Calculated properties

Crystal; Symmetry; Theory; Remark; Result
rhombohedral GeTe; -; DFT-LDA; -; unit cell volume (hexagonal axes, Z = 3) 156.4 Å³
WCrSi3C5; P3m1; DFT (PBEsol); -; "unit cell volume 109.4 Å³; number of formula units Z 1"
Zn3PtSn8; Pm-3m; DFT (r2SCAN); -; "unit cell volume 291.4 Å³; number of formula units Z 1"
CdZn8O9HF; No. 36; HSE06+D3; -; "unit cell volume (Z = 4) 920.0 Å³; volume per atom 11.50 Å³"
In2AgSn intermetallic; No. 123; PET-OMat-S (machine-learned potential); -; unit cell volume (4 atoms) 99.38 Å³
InGa6As3Sb4; R3m; DFT (r2SCAN); -; unit cell volume (hexagonal axes, Z = 3) 1138 Å³
NaIF2; P63/mmc; hybrid DFT (HSE06); -; "unit cell volume (8 atoms) 170.9 Å³; volume per atom 21.36 Å³"
AlNi16Si7O32; No. 215; r²SCAN+U; -; "unit cell volume 525.3 Å³; number of formula units Z 1"
Ti6MnGe (titanium manganese germanide); No. 200; DFT (r2SCAN); -; unit cell volume (Z = 1) 129.6 Å³
Sn2SiGeSe8; P-1; DFT-LDA; -; "unit cell volume 276.5 Å³; number of atoms in the cell 12"
PbMg4SiO8; No. 156; TPSS; -; unit cell volume (Z = 1) 164.4 Å³
EuCd2I6 (europium cadmium iodide); No. 166; r²SCAN+rVV10; -; unit cell volume (hexagonal axes, 27 atoms) 1028 Å³
CoNbSe4 (cobalt niobium selenide); No. 187; rev-vdW-DF2; -; unit cell volume (Z = 1) 121.2 Å³
Sn2Pb2SeS2Te; No. 8; MACE-MPA-0 (machine-learned potential); -; "unit cell volume 466.1 Å³; number of formula units Z 2"
Ba2SnWO6 (barium tin tungsten oxide); No. 148; DFT (r2SCAN); -; "unit cell volume (hexagonal axes) 472.5 Å³; number of atoms in the cell 30"
Mg3Cd2O5 (magnesium cadmium oxide); No. 12; DFT (r2SCAN); -; "unit cell volume 217.9 Å³; number of formula units Z 2"
Zn3Cd2S3Se2; No. 160; MS0; -; "unit cell volume (hexagonal axes) 695.5 Å³; number of formula units Z 3; volume per atom 23.18 Å³"
CsSnI3 (cesium tin iodide); No. 62; r²SCAN0; it relaxed far from the starting structure; unit cell volume (Z = 4) 937.2 Å³
Zn4BeS4Te; No. 160; DFT (r2SCAN); -; "unit cell volume (hexagonal axes, Z = 3) 606.8 Å³; volume per atom 20.23 Å³"
ScNiAl2 intermetallic; No. 63; SevenNet-l3i5 (machine-learned potential); -; "unit cell volume (16 atoms) 254.7 Å³; volume per atom 15.92 Å³"
TiNb3CN2; No. 44; DFT (PBEsol); -; "unit cell volume 163.5 Å³; number of formula units Z 2"
NbV2O6; Pc; r²SCAN+U; -; unit cell volume (18 atoms) 192.2 Å³
Ti3NTe; No. 63; DFT (r2SCAN); -; "unit cell volume 300.6 Å³; number of formula units Z 4"
Sc11Fe4Ga9 intermetallic; No. 65; DFT (r2SCAN); -; "unit cell volume (Z = 2) 847.2 Å³; volume per atom 17.65 Å³"
Ta2VCo3 intermetallic; No. 166; DFT (PBEsol); -; "unit cell volume (hexagonal axes, Z = 3) 229.5 Å³; volume per atom 12.75 Å³"
K3NiO2 (potassium nickel oxide); No. 136; DFT (PBEsol); -; "unit cell volume 246.9 Å³; number of atoms in the cell 12; volume per atom 20.57 Å³"
LiGe (lithium germanide); No. 63; DFT (r2SCAN); -; "unit cell volume (8 atoms) 136.2 Å³; volume per atom 17.02 Å³"
NaGaSe2 (sodium gallium selenide); No. 140; DFT (r2SCAN); -; "unit cell volume 370.8 Å³; number of formula units Z 4"
ZrNbN2 (zirconium niobium nitride); No. 123; DFT-LDA; -; "unit cell volume 44.29 Å³; number of formula units Z 1"
Cd6Te5Se; No. 8; DFT (PBEsol); -; "unit cell volume 794.6 Å³; number of formula units Z 2; volume per atom 33.11 Å³"
BaSr7Sn16 intermetallic; No. 6; hybrid DFT (HSE06); -; "unit cell volume 812.8 Å³; number of formula units Z 1"
ordered Hf0.5Ti0.5Ag5; No. 139; DFT (PBEsol); -; unit cell volume (24 atoms) 406.4 Å³